1. trigonal NbTaSi [P3m1]: PBEsol unit-cell volume (Z = 1) 51.59 Å³
2. Ni (nickel): r2SCAN cell volume (4 atoms) 42.09 Å³
3. trigonal AlCuAg [P3m1]: PBEsol cell volume (3 atoms) 43.61 Å³
4. rhombohedral InY8Sb3Te4 [R-3m]: PBEsol unit cell volume (hexagonal axes) 1369 Å³, number of formula units Z 3
5. cubic InIrNbLi [F-43m]: r2SCAN cell volume 253.8 Å³, number of atoms in the cell 16
6. TlCl [Fm-3m]: PBE volume of the unit cell (8 atoms) 278.0 Å³, volume per atom 34.75 Å³
7. tetragonal In5AgLa [P4/mmm]: HSE06 volume of the unit cell (7 atoms) 181.6 Å³
8. tetragonal Al2SiTe [I-42d]: r2SCAN+rVV10 volume of the conventional unit cell 419.0 Å³, number of atoms in the cell 16
9. cubic SnTiNi2 [Fm-3m]: r2SCAN cell volume (16 atoms) 223.2 Å³
10. farringtonite (tribasic magnesium phosphate): HSEsol volume of the conventional unit cell (Z = 2) 312.5 Å³
11. cubic NiW3 [Pm-3m]: MACE-MPA-0 (machine-learned potential) unit cell volume 58.44 Å³, number of atoms in the cell 4, volume per atom 14.61 Å³
12. tetragonal GaIn2P2As [I-4m2]: PET-OMat-S (machine-learned potential) volume of the conventional unit cell (Z = 2) 305.6 Å³
13. trigonal IrCdRbCl6 [P312]: r2SCAN+rVV10 cell volume (9 atoms) 260.6 Å³
14. monoclinic Ni4Pt3CoFe [Cm]: HSE06 cell volume 235.9 Å³, number of atoms in the cell 18, volume per atom 13.10 Å³
15. AlPt5P [P4/mmm]: PET-OMat-S (machine-learned potential) conventional cell volume 106.9 Å³, number of atoms in the cell 7
16. cubic NbBaO3: PBEsol unit cell volume (Z = 1) 67.48 Å³
17. epsilon-SnAg3: PBEsol cell volume V (Z = 2) 145.3 Å³
18. cubic Cu3BeS4 [P-43m]: SevenNet-0 (machine-learned potential) conventional cell volume (8 atoms) 135.7 Å³
19. Ga7Te10 [R32]: r2SCAN unit cell volume (hexagonal axes, 102 atoms) 3319 Å³
20. orthorhombic Pd2P [Cmc21]: MACE-MPA-0 (machine-learned potential) (remark: doubtful: it relaxed to a cell whose proportions differ from the given one's by over 8%) unit-cell volume 359.2 Å³, number of atoms in the cell 24
21. GdNbO4 [P2/c]: MACE-MPA-0+D3(BJ) (machine-learned potential) cell volume V (12 atoms) 152.6 Å³
22. monoclinic ZrGe3O8 [Pm]: rigid-ion Morse (force field) volume of the unit cell (12 atoms) 170.9 Å³, volume per atom 14.24 Å³
23. Ca4Zn2Ni3Ru [Cm]: PET-OMat-S (machine-learned potential) volume of the conventional unit cell 392.0 Å³, number of formula units Z 2, volume per atom 19.60 Å³
24. hexagonal AgCaAs [P63/mmc]: PBEsol conventional cell volume 129.8 Å³, number of atoms in the cell 6
25. orthorhombic BeCsBr2Cl [Cmc21]: PET-OMAD-S (machine-learned potential) unit-cell volume 639.1 Å³, number of formula units Z 4
26. HgF2 [Fm-3m]: LDA volume of the unit cell (Z = 4) 163.2 Å³, volume per atom 13.60 Å³
27. cubic InLiK2F6 [Fm-3m]: r2SCAN volume of the unit cell (40 atoms) 552.8 Å³
28. monoclinic PbGeS3 [P21/c]: PBE cell volume V (Z = 4) 548.0 Å³, volume per atom 27.40 Å³
29. tetragonal AgYLaCa [P4mm]: PET-OMat-S (machine-learned potential) unit-cell volume (4 atoms) 125.5 Å³
30. h-scandium mononitride: LDA volume of the conventional unit cell 51.34 Å³, number of formula units Z 2
31. monoclinic TaWNb2C4 [Cm]: r2SCAN cell volume V (Z = 2) 180.2 Å³
32. trigonal Ga2InSb3 [P3m1]: PW91 volume of the conventional unit cell (6 atoms) 194.8 Å³